[r²SCAN+rVV10] Y2Te3 (Fddd): cell volume V (80 atoms) = 2769 Å³
[AM05] C1 Cd1 N2 (R-3m, #166): cell volume (hexagonal axes, Z = 3) = 158.9 Å³
[PET-OMat-S (machine-learned potential)] Cs2 O6 Rb1 Rh1 (Fm-3m, #225): unit cell volume = 836.6 Å³, number of atoms in the cell = 40
[MACE-MPA-0 (machine-learned potential)] Ge1 Hf1 O7 Y2 (Cm, #8): volume of the unit cell (Z = 2) = 341.9 Å³
[HSEsol] La1 Ru1 (P6_3/mmc, #194): conventional cell volume = 98.60 Å³, number of atoms in the cell = 4
[DFT (r2SCAN)] Ag1 Ir2 S4 (Fd-3m, #227): unit cell volume = 1038 Å³, number of atoms in the cell = 56
[DFT-PBEsol] PtNi3Ge2Si2 (Pm): cell volume V = 106.1 Å³, number of formula units Z = 1
[MACE-MPA-0 (machine-learned potential)] O6 Pb2 Ta1 Ti1 (P4/mmm, #123): cell volume (Z = 1) = 132.7 Å³